Computed values

formula	space group	theory	result
MgZnAl4O8	R3m	r2SCAN+D3(BJ)-ATM	conventional cell volume (hexagonal axes, 42 atoms) 391.1 Å³
PdAg2Sn4	R-3m	DFT-r2SCAN	conventional cell volume (hexagonal axes) 488.3 Å³; number of atoms in the cell 21